Formula  Space group  Method  Result
Na₃Cr₂H₉  R3m  r2SCAN meta-GGA  volume of the unit cell (hexagonal axes) 461.6 Å³; number of formula units Z 3; volume per atom 10.99 Å³
3R-ZrCl₂  -  r2SCAN0  unit-cell volume (hexagonal axes) 201.2 Å³; number of formula units Z 3
CsGaCuAs₂  P4̄m2  PET-OMAD-S (machine-learned potential)  unit-cell volume 134.1 Å³; number of formula units Z 1
Lu₂NO  R3̄m  r2SCAN meta-GGA  unit-cell volume (hexagonal axes, Z = 3) 156.7 Å³
SiC  Pmma  optB88-vdW  cell volume (Z = 2) 43.59 Å³
BaNiSn3  Pmn21  r2SCAN meta-GGA  cell volume V (Z = 2) 272.5 Å³
Cs₂Te₃  Cmc2₁  r2SCAN meta-GGA  volume of the conventional unit cell (20 atoms) 941.0 Å³; volume per atom 47.05 Å³
CsIBr₂  Pnma  r2SCAN+rVV10  conventional cell volume (16 atoms) 632.6 Å³
Ni₆Al₅Ge  Cmmm  PET-OMat-S (machine-learned potential)  unit-cell volume 290.0 Å³; number of atoms in the cell 24
Rb2Cu2TiS4  P42/mcm  r2SCAN+rVV10  unit cell volume 405.4 Å³; number of formula units Z 2
La₄Mg₃Ir₂  P2/m  r2SCAN meta-GGA  volume of the conventional unit cell (Z = 1) 252.5 Å³
FeCo₄Pd₃Pt₃Cu  Pm  r2SCAN meta-GGA  unit-cell volume 161.5 Å³; number of formula units Z 1
Zr₂Fe₃Si  P6₃/mmc  DFT (PBEsol)  unit cell volume (Z = 2) 166.3 Å³; volume per atom 13.85 Å³
stannite Cu₂HgSiTe₄  I4̄2m  MACE-MPA-0 (machine-learned potential)  unit cell volume (16 atoms) 465.9 Å³
Heusler LiIrGa₂  -  DFT-LDA  unit cell volume (Z = 4) 213.1 Å³
CuNiCr₄S₈  F4̄3m  r2SCAN meta-GGA  unit cell volume (Z = 4) 948.6 Å³; volume per atom 16.94 Å³
TiNbSn  P6₃/mmc  r2SCAN meta-GGA  volume of the conventional unit cell (6 atoms) 110.4 Å³
In₄Al₂Sb₃As₃  P4̄m2  r2SCAN meta-GGA  cell volume V (12 atoms) 357.2 Å³; volume per atom 29.76 Å³
C₂H₆Cl₂SSe  P2₁  HSE06+D3  unit cell volume 347.1 Å³; number of formula units Z 2
PbBr₄  P4̄3m  rev-vdW-DF2  unit cell volume (5 atoms) 180.1 Å³
YAlWO₆  P312  PET-MAD-S 1.6 (machine-learned potential)  volume of the unit cell 105.6 Å³; number of formula units Z 1
In4PbS3  I4/mmm  N12  volume of the conventional unit cell (16 atoms) 383.6 Å³
CaPtSi  P4/nmm  DFT-LDA  unit cell volume (Z = 2) 116.2 Å³
Tl₂SeO₃  P3̄m1  r2SCAN+rVV10  volume of the conventional unit cell 243.1 Å³; number of atoms in the cell 12
Hf3Zr2SSe9  P3m1  PET-OMat-S+D3(BJ) (machine-learned potential)  unit cell volume 360.6 Å³; number of atoms in the cell 15; volume per atom 24.04 Å³
RhSbS  Pmn2₁  r2SCAN+rVV10  unit-cell volume 114.4 Å³; number of formula units Z 2; volume per atom 19.07 Å³
ZrTi₂Co₆Sn₃  Immm  PET-OMat-S (machine-learned potential)  cell volume V (Z = 2) 350.1 Å³
Sc2Pd4GaAl  P-3m1  r2SCAN meta-GGA  conventional cell volume 135.8 Å³; number of formula units Z 1; volume per atom 16.98 Å³
Ti₂MoRu  P4/mmm  r2SCAN meta-GGA  cell volume 60.15 Å³; number of atoms in the cell 4
CaGa₂P₂  P6₃/mmc  HSE06 hybrid DFT  unit cell volume 210.8 Å³; number of formula units Z 2
KLuS₂  R3̄m  PET-OMAD-S (machine-learned potential)  unit cell volume (hexagonal axes, Z = 3) 288.8 Å³; volume per atom 24.07 Å³
Ti₃Fe₅RuGe₃  Imm2  r2SCAN meta-GGA  cell volume V (24 atoms) 292.0 Å³